We ran r2SCAN+rVV10 on Rb2ZnPH (space group P21/m) and found that its effective mass of electrons along the crystallographic b axis is 0.47 mₑ, its effective electron mass at 8° to the a* axis is 0.51 mₑ and its electron effective mass at 8° from the c axis is 0.67 mₑ.
When KLiCoCl4 (space group P21/m) is calculated with r2SCAN+U+rVV10, the effective mass of electrons along the crystallographic b axis is 22 mₑ and the electron effective mass along a direction 2° from [100] is 26 mₑ.